We ran SOGGA on RuNi₂Ge₃ (P4/mmm) and found that its unit cell volume (Z = 1) is 76.44 Å³.
When WSTe (P3m1) is calculated with LDA, the unit cell volume is 121.8 Å³ and the number of atoms in the cell is 6.